Computed values

Compound	Symmetry	Case	experimental value	Theory	Remark	Result
monoclinic CoAsP	No. 14	-	-	r²SCAN	-	formation energy -0.41 eV per atom
mu-Ta$_{7}$Fe$_{6}$	-	-	-	r²SCAN	-	largest atomic moment 2.29 μB; magnetisation 0.00 T; size of the spin polarisation at Fermi level 0.00 %; lead of parallel spins over the best other order -43 meV per magnetic atom
glaserite-type K$_{3}$YbV$_{2}$O$_{8}$	-	-	-	r²SCAN	-	effective density of valence states at 300 K 1.4e+21 per cm³; distance to the next valence band of its spin 0.00 eV; distance to the valence top of the other spin 0.38 eV
CdGaICl4	C2/m	-	-	r2SCAN+rVV10	-	energy above hull 64 meV/atom; cohesive energy 2.77 eV/atom; density 3.62 g/cm³; formation energy with spin-orbit coupling -1.189 eV/atom
orthorhombic TiZnSn	No. 38	-	-	r²SCAN	-	absorption of a small sphere in water (400 to 700 nm) 12 μm²/μm³; absorption of a small sphere in water (700 to 1350 nm) 5.2 μm²/μm³
ThRu3B2	P6/mmm	-	-	r²SCAN	-	elastic constant (C11) 425 GPa; elastic constant (C12) 180 GPa; elastic constant (C13) 144 GPa; elastic constant (C33) 404 GPa; elastic constant (C44) 87.0 GPa
BaGe contact to 4H-SiC(0001)	-	-	-	r2SCAN with HSE06 band edges	this method failed its lab check	electron barrier 0.87 eV; hole barrier 2.26 eV
cubic MgZrNi$_{4}$	No. 216	-	-	PBEsol	-	phonon-limited resistivity at 300 K 24.6 μΩ cm
orthorhombic Ce$_{2}$Sn$_{5}$	No. 65	-	-	r²SCAN	-	sizes of spin moments (with spin-orbit coupling, Ce) 0.94 μB
monoclinic TaW$_{2}$N$_{3}$	No. 8	-	-	PBEsol	without LO-TO splitting	highest zone-center phonon 578 cm⁻¹
BaCuP2O7	P-1	-	-	r²SCAN	-	calculated least direct gap 1.85 eV
rocksalt TaC	No. 225	Pt as a dilute alloying solute	-	r²SCAN	it replaces C; with a chemical potential of -0.36 eV for the replaced atom	heat of solution from its element 3.53 eV
orthorhombic Sc$_{2}$Ni$_{2}$Sn	No. 65	-	-	r²SCAN	-	electrons per atom (filled shells, Sc 3d) 1.9; band centre from the Fermi level (filled shells, Sc 3d) -2.19 eV; electrons per atom (filled shells, Ni 3d) 8.9; band centre from the Fermi level (filled shells, Ni 3d) -2.03 eV; electrons per atom (filled shells, Sn 5s) 1.5; band centre from the Fermi level (filled shells, Sn 5s) -7.82 eV
ScZrTc4	P63mc	-	-	r²SCAN	-	shear modulus 38 GPa; Young's modulus 108 GPa
triclinic PdPt$_{7}$In$_{4}$	No. 2	-	-	r²SCAN	-	density 16.03 g/cm³; mean distance to the nearest neighbour 2.776 Å; lattice constant a 4.874 Å; lattice constant b 6.574 Å; lattice constant c 7.024 Å; mean distance from Pd to its 12 nearest neighbours 2.849 Å
orthorhombic AgCu$_{2}$PS$_{4}$	No. 31	Ag$_{i}$ defect	-	r2SCAN with HSE06 band edges	-	zero phonon line (hole capture at charge -1) 1.60 eV; relaxation energy (hole capture at charge -1) 0.43 eV; mean phonon energy (hole capture at charge -1) 16 meV; classical barrier to nonradiative capture (hole capture at charge -1) 0.81 eV; emission peak if radiative (hole capture at charge -1) 1.17 eV; emission width at 300 K (hole capture at charge -1) 0.35 eV
monoclinic ordered Mg$_{0.5}$Cd$_{0.5}$O	No. 15	-	-	AM05	-	calculated band gap 1.16 eV
a-ZrO$_{2}$ with a TiV metal gate	-	-	-	r²SCAN	a learned potential made the glass	work function of the parted electrode 3.693 eV; unrelaxed work of separation 4.397 J/m²
monoclinic Na$_{2}$LiNp$_{3}$S$_{6}$	No. 12	-	-	r²SCAN	-	energy above hull 13 meV/atom; cohesive energy 4.79 eV/atom; density 5.66 g/cm³
rhombohedral TlIO$_{3}$	No. 160	-	-	r²SCAN	-	rms displacement at 298 K (Tl, c) 0.170 Å; rms displacement at 298 K (Tl, perpendicular to c) 0.181 Å; rms displacement at 298 K (I, c) 0.106 Å; rms displacement at 298 K (I, perpendicular to c) 0.109 Å; rms displacement at 298 K (O, c) 0.179 Å; rms displacement at 298 K (O, perpendicular to c) 0.192 Å
tetragonal K$_{2}$NaBrF$_{2}$	No. 123	-	-	HSE06	-	calculated band gap 5.99 eV
orthorhombic LaYO$_{3}$	-	under an applied pressure of 9 GPa	-	PBEsol	-	lowest optical phonon at the zone centre (negative if imaginary) 67.32 cm⁻¹; mean electronic relative permittivity 4.708; long-wavelength refractive index (mean over directions) 2.170
monoclinic AuF	No. 11	300 K	-	r2SCAN+rVV10	-	median speed (heat carriers along the best direction) 2.0 km/s; median lifetime (heat carriers along the best direction) 12 ps
GaAl3O6	Cm	interstitial Au	-	the study of a defect (r2SCAN, against HSE06's band edges)	-	defect's formation energy in mid-gap, under the growth that favours it 6.46 eV; mid-gap cost of interstitial Au from its element 6.46 eV
monoclinic K$_{2}$PtBr$_{6}$	No. 12	-	K2PtBr6 (Fm-3m): formation enthalpy = -1021.3 kJ/mol, or -1.1761 eV/atom (298 K)	r2SCAN+rVV10	-	formation energy -1.15 eV per atom
Mo(S2O5)(SO4)	Cc	-	-	r2SCAN+U	-	energy above hull 66 meV/atom; density 2.88 g/cm³
β-Si$_{3}$N$_{4}$	No. 176	C$_{N}$-Si$_{N}$ complex	-	HSE06	the host may rearrange around C_N–Si_N(+2)	transition level above valence band (+2/0) 0.86 eV; transition level below conduction band (+2/0) 4.92 eV
Tl2NiF4	I4/mmm	-	-	r2SCAN+U	-	electron mass (in the ab plane) 0.53 m_e; electron mass (along c) 0.77 m_e
monoclinic PbNi(SO$_{4}$)$_{2}$	No. 12	-	-	r2SCAN+U	-	calculated least direct gap 4.43 eV; calculated band gap with spin-orbit coupling 4.14 eV
Rh7Co2	P-31m	(10-10) surface, 7.9 Å film	-	PBEsol+DMFT	not the ground state	largest lasting moment of a d shell in the paramagnet 1.467 μB; largest instantaneous moment of a d shell 1.907 μB; mass enhancement of the quasiparticles 2.111
Cs3AsTe3	P21/c	(110) surface	-	r2SCAN+rVV10	-	surface energy 0.20 J/m²
Hf4Ta4Se3S	I4mm	-	-	HSE06+D3(BJ)	-	calculated band gap 0.00 eV